- SiGe in P6_3/mmc: MACE-MPA-0 (machine-learned potential) unit cell volume 73.52 Å³, number of formula units Z 2
- NaBe4As3 in R-3m: SevenNet-l3i5 (machine-learned potential) unit cell volume (hexagonal axes, Z = 3) 391.8 Å³
- Sc5YN6 in P-3m1: GGA-PBEsol unit cell volume 139.8 Å³, number of atoms in the cell 12
- Ca6N in P-3m1: r²SCAN+rVV10 unit cell volume (7 atoms) 234.4 Å³
- Cs2LiInI4 in P2/m: PET-OMat-S+D3(BJ) (machine-learned potential) unit cell volume (Z = 1) 351.8 Å³
- Ba4CuGaN4 in Cmmm: optB86b-vdW unit cell volume 435.4 Å³, number of formula units Z 2
- In8P2As3Sb3 in P3m1: GGA-PBE unit cell volume (16 atoms) 500.7 Å³
- Cu2TiSeTe2 in Cmc2_1: r²SCAN unit cell volume (24 atoms) 517.1 Å³
- Y2GaPb2As in Amm2: GGA-PBE unit cell volume (Z = 2) 309.8 Å³
- B20 cobalt monosilicide in P2_13: SevenNet-l3i5 (machine-learned potential) unit cell volume (Z = 4) 87.01 Å³
- Mg7Si4O14(OH)2 in C2: r²SCAN+D3 unit cell volume 533.0 Å³, number of formula units Z 2
- LiCd2InSe2S2 in Fmm2: rMS-RPBEl unit cell volume 856.8 Å³, number of formula units Z 4
- CsAg2F5 in C2/c: r²SCAN unit cell volume (Z = 4) 593.3 Å³
- AgVF7 in C2/m: r²SCAN+U unit cell volume 230.2 Å³, number of atoms in the cell 18
- Ru5Pt3 in Amm2: HSEsol unit cell volume 218.1 Å³, number of formula units Z 2
- PbCd3Se2Te2 in Amm2: PET-OMat-S (machine-learned potential) unit cell volume (Z = 2) 539.9 Å³, volume per atom 33.74 Å³